Calculated properties

Q: What does r2SCAN give for monoclinic CuFeSe4 (P2/m, #10)?
A: The minimum Se–Se interatomic distance is 2.38 Å, the nearest-neighbour bond length d(Fe–Se) is 2.49 Å and the nearest-neighbour bond length d(Cu–Se) is 2.54 Å.

Q: What does r2SCAN give for tetragonal NaY3Sc4Si3Te (P4/nmm, #129) (remark: the magnetic order is undecided)?
A: The total magnetic moment per atom is 0.1 μB per atom.

Q: What does r2SCAN give for monoclinic NaTc3P2 (C2/m, #12)?
A: The bulk modulus is 74 GPa.

Q: What does r2SCAN give for orthorhombic ScNi4Ga (Cmmm, #65)?
A: The main component Vzz of the EFG tensor at Sc is 4.59 ×10²¹ V/m², the (Vxx − Vyy)/Vzz at the Sc site is 0.37, the magnitude of the Sc quadrupole coupling constant is 24.4 MHz, the highest nuclear quadrupole resonance frequency of scandium is 5.16 MHz, the main component Vzz of the EFG tensor at Ga is 8.30 ×10²¹ V/m² and the (Vxx − Vyy)/Vzz at the Ga site is 0.96.

Task: estimate the r2SCAN result for rhombohedral Cu4GeTe5 (R-3m, #166).
Answer: calculated electronic band gap 0.0 eV

Task: estimate the r2SCAN result for hexagonal CoIr (P-6m2, #187).
Answer: slope of ln(magnetic moment) vs. ln(volume) 0.56 and B 286 GPa

Task: estimate the HSE06+SOC result for n-type carriers in trigonal Sn2TeS6 (P-31m, #162).
Answer: maximum PF/τ at 300 K 20 ×10¹⁰ W/(m K² s), maximum PF/τ at 600 K 53 ×10¹⁰ W/(m K² s) and maximum PF/τ at 900 K 81 ×10¹⁰ W/(m K² s)

Q: What does PBEsol give for tetragonal Rb4TeHI (I4mm, #107)?
A: The elastic stiffness c33 is 24.40 GPa, the elastic stiffness c44 is 5.49 GPa, the highest phonon frequency at q = 0 for the cell used in the calculation is 652.8 cm⁻¹, the Poisson's ratio νH in the Hill approximation is 0.275, the longitudinal wave speed cL in a polycrystal is 2.431 km/s and the polycrystalline transverse sound velocity is 1.354 km/s.

Q: What does r2SCAN give for tetragonal SrCuAs2 (I4/mmm, #139)?
A: The unscreened Drude plasma energy is 4.64 eV, the smallest principal Drude plasma energy ħω_p is 0.99 eV, the energy of the lowest plasmon mode is 14.65 eV, the localized surface plasmon resonance quality factor −ε1/ε2 at 633 nm is 1.5 and the solar absorptivity of the opaque material is 41 %.

Task: estimate the r2SCAN+rVV10 result for orthorhombic ordered Ba0.25Sr0.75S (Cmmm, #65) (at 300 K).
Answer: cubic-to-harmonic force ratio in percent at classical thermal displacements 18, Γ_4ph as a percentage of Γ_total for heat-carrying phonons 7 and coherence contribution to lattice thermal conductivity in percent 2

Q: What does r2SCAN give for BaZnSnSi2 (I-4m2) (on the lattice of BaZnAlSi2)?
A: The mean nearest-neighbor separation is 2.708 Å and the average Sn-site bond length (4 nearest neighbors) is 2.630 Å.

Q: What does r2SCAN give for rhombohedral Cs2TlIn3F12 (R-3m, #166)?
A: The occupation n_5s per In atom is 0.4, the mean energy of the filled indium 5s states measured from the valence band edge is -5.47 eV, the occupation n_5p per In atom is 0.5, the mean energy of the filled indium 5p states measured from the valence band edge is -3.84 eV, the occupation n_2p per F atom is 5.6 and the mean energy of the filled fluorine 2p states measured from the valence band edge is -2.59 eV.

Task: estimate the r2SCAN result for NaLi3Pa2Se6 (C2/m).
Answer: volume 24 Å³ per atom

Task: estimate the N12 result for the (100) surface of NiSn4 (P4/nbm) (12.5 Å film).
Answer: density of states within about 0.2 eV of the Fermi energy 0.537 states/eV per atom

Task: estimate the HSE06 result for tetragonal ordered BeS0.5Se0.5 (I-42d, #122).
Answer: calculated electronic band gap 3.7 eV

When undoped Ag2MnSnS4 (monoclinic) is measured, the band gap is 2.0 eV.
Q: What does PBEsol give for a substitutional lead impurity at the tin site (PbSn) in tetragonal Ag2MnSnS4 (I-4, #82) (1 in 4)?
A: The calculated energy of the lowest unoccupied state relative to the highest occupied state is 0.034 eV and the calculated largest spacing between adjacent energy levels near the Fermi level is 0.294 eV.

Q: What does r2SCAN give for triclinic CsH3P2O6 (P-1, #2)?
A: The Fröhlich coupling constant α for electrons is 5.87 and the average ħω_LO is 63 meV.

Task: estimate the HSE06 result for LiSi2B (P42/nmc).
Answer: high-frequency relative permittivity 13.7, refractive index n 3.71, refractive index anisotropy (Δn) 0.224, reflectance R (hν < Eg) 0.331 and αel 9.92 Å³ per formula unit

Q: What does r2SCAN give for chlormanganokalite (potassium hexachloromanganate(II))?
A: The MFP below which phonons contribute 50% of κ_lat at 300 K (r²SCAN, BTE) is 6.1 nm and the τ_4ph⁻¹/τ_tot⁻¹ for heat-carrying modes (r2SCAN-BTE, T = 300 K) is 14.0 %.

Q: What does r2SCAN+rVV10 give for I4/m Ti4O5(001) on Pm-3m BaMoO3(100)?
A: The ideal work of separation is 3.54 J/m², the minimum distance across the interface d_min is 1.92 Å and the contact potential Vc is -1.21 eV.

Task: estimate the r2SCAN+rVV10 result for trigonal VWN (P31m, #157).
Answer: E_f -0.7 eV per atom

Task: estimate the PET-OMAD-S (machine-learned potential) result for AgCuPS4 (I-4) (-4.5% biaxial strain in the (001) plane).
Answer: strain energy 2.178 meV/atom and mean in-plane stress σ∥ (positive = tensile) -0.210 GPa

Q: What does r2SCAN give for rhombohedral Ga4NP2Bi (R3m, #160)?
A: The mass per unit volume is 5.728 g/cc, the mean nearest-neighbor separation is 2.257 Å, the a-axis lattice constant is 3.824 Å, the unit-cell edge length c is 38.72 Å and the average Bi-site bond length (4 nearest neighbors) is 2.672 Å.

Task: estimate the r2SCAN+U result for double perovskite Y2CoMnO6.
Answer: E_hull 0.0 meV/atom and mass per unit volume 5.86 g/cc